Calculations on tetragonal BaCdPF [P4/nmm, #129] with self-consistent phonons (a learned potential corrected by r²SCAN, on DFT's structure as the potential relaxed it when warm) yield a vibrational contribution to the free energy at 300 K by SCPH with an interatomic potential corrected to the r2SCAN level of -30.0 meV/atom, a SCPH volume V at T = 300 K with an interatomic potential corrected to the r2SCAN level of 22.85 Å^3/atom and a σ^A (300 K, SCPH, r²SCAN-corrected ML potential) of 0.27.